crystal & symmetry & functional & result \\
\hline
Al₃CuIr & P3m1 & PET-OMat-S (machine-learned potential) & lowest optical-branch frequency at the BZ center (negative for an imaginary mode) 130.2 cm^-1 \\
AsSe₃Ti₃ & P6₃/m & DFT-r2SCAN & highest magnetic moment on any atom 0.51 Bohr magnetons; saturation magnetic polarisation Js 0.07 T; absolute spin polarisation at the Fermi level 22 %; energy of the lowest non-ferromagnetic order relative to the ferromagnetic state 6 meV per magnetic atom \\